Calculated properties

Task: estimate the r2SCAN+rVV10 result for Na4LiV2MnH12 in P4/mmm (remark: the magnetic order is undecided).
Answer: total magnetic moment 0.00 μB per formula unit

Q: What does LDA give for L12 CoNi3 in Pm-3m, No. 221?
A: The total magnetic moment is 3.55 μB per formula unit.

Q: What does r2SCAN+U give for F7 Li1 V1 Zn1 in P-1, No. 2 (remark: the magnetic order is undecided)?
A: The total magnetic moment is 1.0 μB per formula unit.

Q: What does r2SCAN give for TiNiSi-type NbOsSi?
A: The total magnetic moment is 0.00 μB per formula unit.